- cubic NiAl (110) on top of rock-salt GdSb (100): r2SCAN+rVV10 work of separation 1.62 J/m², shortest distance across 2.63 Å, contact potential 0.81 eV
- MgTaCo4 (F-43m): r2SCAN meta-GGA nearest neighbours (Co–Co) 2.37 Å, nearest neighbours (Mg–Co) 2.79 Å, nearest neighbours (Ta–Co) 2.79 Å
- cubic SrTiO₃ (110) on top of rhombohedral TlSbTe₂ (011̄2): r2SCAN+rVV10 work of separation 0.454 J/m², shortest distance across 2.10 Å, interface dipole -0.479 eV
- CrTiO3(OH) (Pmc21): r2SCAN+U Curie Weiss temperature -26 K
- BiNdSbO₄Br (I4/mmm): GGA-PBEsol volume 16.8 Å³/atom
- NiSe₃O₉ (Cc): r2SCAN+U bulk modulus 37 GPa
- NiPt₆Co₂(010) (Fmmm), d_slab = 22.5 Å: r2SCAN meta-GGA work function 5.35 eV
- CdLaZn₄ (P4/mmm): GGA-PBEsol (remark: without LO-TO splitting) top optical phonon 153 cm-1